Simulation summary

Fe2GaInIr2Ti2 [P-4m2, #115]; DFT-r2SCAN; bulk modulus: 178 GPa
AlMn2Ni9 [P4/mmm, #123]; DFT-r2SCAN; bulk modulus: 191 GPa
CGa2Hf6 [P4/mmm, #123], in the unit cell of Ti6Ga2C; DFT-PBEsol; bulk modulus: 276 GPa
Li [Im-3m, #229]; DFT-PBEsol; bulk modulus: 14 GPa [experiment: bulk modulus 11.6 GPa (300 K)]